DFT results

Within r²SCAN, Cd7Ga8SnP8S8 (P1) is found to have an electronic permittivity by r2SCAN of 8.10.
Within r²SCAN, Nd<sub>2</sub>O<sub>2</sub>S (P-3m1) is found to have a mean phonon frequency (Nd) of 142 cm-1, a mean phonon frequency (O) of 388 cm-1 and a mean phonon frequency (S) of 229 cm-1.
Co<sub>6</sub>RhPt (P-6m2) was studied in r²SCAN, where its interband ε2 (3 eV) equals 14 and its interband ε2 (5 eV) equals 6.2.
Sc<sub>2</sub>CS (P6<sub>3</sub>/mmc) was studied in r²SCAN, where its interband ε2 (0.5 eV) equals 0.00, its interband ε2 (0.75 eV) equals 0.77, its interband ε2 (1 eV) equals 5.5, its interband ε2 (1.25 eV) equals 5.7, its interband ε2 (1.5 eV) equals 5.9 and its interband ε2 (2 eV) equals 8.7.
Within r²SCAN, YZrAs (P4/nmm) is found to have a density of 6.29 g/cm³, an energy above competing phases of 73 meV/atom, a cohesive energy of 5.36 eV/atom and a states at Fermi level of 0.53 per eV per atom.
RbKPdTeO<sub>5</sub> (C2/m) was studied in r²SCAN, where its formation energy equals -1.33 eV/atom.
Tl2GaF8 (C2/m) was studied in r²SCAN, where its mean Bader basin volume (Tl) equals 15.9 Å³, its mean Bader basin volume (Ga) equals 6.5 Å³ and its mean Bader basin volume (F) equals 13.6 Å³.
The (010) surface of CoAs2 (P21/c) (ending in As over Co, from the bulk band edges) was studied in HSE06, where its surface electron affinity equals 5.12 eV.
Within r2SCAN+U, CaU2O6 (Immm) is found to have a largest spin moment within a sphere of 0.89 μB.
Within r²SCAN, TiVNi<sub>6</sub> (P-6m2) is found to have an electrons per atom (filled shells, Ti 3d) of 3.0, a band centre from the Fermi level (filled shells, Ti 3d) of -2.93 eV, an electrons per atom (filled shells, V 3d) of 3.9, a band centre from the Fermi level (filled shells, V 3d) of -2.64 eV, an electrons per atom (filled shells, Ni 3d) of 8.8 and a band centre from the Fermi level (filled shells, Ni 3d) of -2.39 eV.
Nb5N6 (P63/mcm) was studied in r²SCAN, where its unscreened plasma energy of free electrons equals 2.81 eV, its least unscreened plasma energy over polarisations equals 2.66 eV, its lowest plasmon equals 15.59 eV, its sunlight absorbed by an opaque piece equals 52 %, its daylight through a 10 nm film equals 26 % and its width of hyperbolic range equals 0.00 eV.
Mg<sub>7</sub>Ag (I4/mmm) was studied in r²SCAN, where its colour CIELAB (L*) equals 96, its colour CIELAB (a*) equals 0.00, its colour CIELAB (b*) equals 0.00 and its colour CIELAB (C*) equals 0.00.
MnPt<sub>3</sub>Ge (P-1) was studied in r²SCAN, where its quadrupole coupling size (Ge) equals 34.0 MHz and its highest NQR line (Ge) equals 5.67 MHz.
Within r2SCAN+rVV10, the (0001) PbGe<sub>3</sub>O<sub>8</sub> surface (P-3m1) (remark: about 0.4 eV more on a face of like energy) is found to have a surface semilocal ionisation energy of 6.85 eV and a surface semilocal electron affinity of 5.25 eV.
Within PBEsol, Co<sub>3</sub>Ag<sub>4</sub>Cu (P2/m) (ε<sub>biax</sub> = +1% in the (001) plane) is found to have a net magnetic moment of 0.63 μB/atom.
Within r²SCAN, Al<sub>5</sub>BN<sub>6</sub> (P31m) ([0001] axis strained uniaxially by +3%) is found to have an energy relative to the unstrained cell of 10.01 meV/atom and a uniaxial stress, positive in tension of 11.58 GPa.
Within HSE06, ordered Sc<sub>2</sub>Se<sub>1.5</sub>S<sub>0.5</sub>Te (C2) is found to have a computed smallest direct gap of 1.895 eV.
Within r²SCAN, YNi<sub>4</sub>P<sub>2</sub> (P4<sub>2</sub>/mnm) is found to have a net magnetic moment of 0.00 μB/atom.
Within r2SCAN+U, SrFe<sub>2</sub>(SeO<sub>3</sub>)<sub>4</sub> (P2/m) (for T = 300 K) is found to have a lattice thermal conductivity of 3.4 W/(m K), an isotopically pure lattice thermal conductivity of 3.4 W/(m K), a lattice thermal conductivity in 100 nm grains of 2.5 W/(m K), a lattice thermal diffusivity of 1.6 mm²/s, an isochoric heat capacity of 2.19 MJ/(m³ K) and a heat capacity weighted anharmonic linewidth percent of frequency of 2.4.
CsTaI<sub>6</sub> (C2/m) was studied in PBEsol, where its hole mass (harmonic mean over directions) equals 0.483 m_e.
SrIrSb (Pnma) was studied in r²SCAN, where its width of hyperbolic range equals 0.00 eV and its mean interband ε2 from 800 to 2500 nm equals 30.
Within r²SCAN, Ba<sub>3</sub>Sr<sub>6</sub>La<sub>6</sub>Al<sub>6</sub>Re<sub>4</sub>O<sub>35</sub> (Immm) is found to have a bulk modulus of 169 GPa.
Within r²SCAN, Co<sub>86</sub>Y<sub>14</sub> metallic glass (remark: a learned potential made the glass) is found to have a density of 7.811 g/cm³ and a formation energy of 0.032 eV/atom.
Mg2Al2Se5 (P-3m1) (+4.5% shear strain between [1-100] and [0001]) was studied in rev-vdW-DF2, where its hole mass (harmonic mean over directions) equals 0.715 m_e, its energy relative to the unstrained cell equals 1.430 meV/atom and its shear stress equals 0.292 GPa.